First-principles data

| Crystal | Space group | Functional | DOS(EF) [per eV per atom] |
|---|---|---|---|
| ZrRu2Si2 | I4/mmm | DFT (r2SCAN) | 0.32 |
| Y6PtO12 | R-3 | DFT (r2SCAN) | 0.21 |
| LaAg2Zn3 | P6/mmm | DFT (r2SCAN) | 0.49 |
| LiY2Ti2O5S2 | Immm | DFT (r2SCAN) | 0.15 |
| Ag6Ga5 | C2/m | DFT (r2SCAN) | 0.29 |
| ZnIn5Se8 | F-43m | r2SCAN+rVV10 | 0.20 |
| NbRuPd | C2/m | DFT (r2SCAN) | 0.52 |
| Y3Rh3In2Sn | Amm2 | DFT (r2SCAN) | 0.61 |
| HoGa3 | P63/mmc | DFT (r2SCAN) | 0.27 |
| Zr3Ti3Au2 | Pmm2 | DFT (r2SCAN) | 0.89 |
| MgMnZn4 | F-43m | DFT (r2SCAN) | 0.22 |
| ZrFe2CP | Cmcm | DFT (r2SCAN) | 0.53 |
| Ni2InTe | Pbcm | DFT (r2SCAN) | 0.60 |
| SbTeSe | C2/m | r2SCAN+rVV10 | 0.019 |
| LaFePdSi2 | I-4m2 | DFT (r2SCAN) | 0.42 |
| Au2PoS | Cm | r2SCAN+rVV10 | 0.14 |
| CsRu2O8 | R-3m | DFT (r2SCAN) | 0.64 |
| Ag2CuAlTe4 | I-4 | r2SCAN+rVV10 | 0.77 |
| Sc2AgZn | Fm-3m | DFT (r2SCAN) | 0.71 |
| Zr8Co2Ru | C2/m | DFT (r2SCAN) | 0.73 |
| La3Pt4Al2 | C2/m | DFT (r2SCAN) | 0.74 |
| Ca2Ag4InAl3 | P-4m2 | DFT (r2SCAN) | 0.42 |
| Tm6Ni2Sn | Immm | DFT (r2SCAN) | 0.73 |
| LuAsSe | Pnma | DFT (r2SCAN) | 0.011 |